Computed values

With r²SCAN, we obtain for orthorhombic Ti3SiO in Cmcm a surface energy of the lowest termination of the easiest face of 1.58 J/m² and a work function of the lowest termination of the easiest face of 3.89 eV.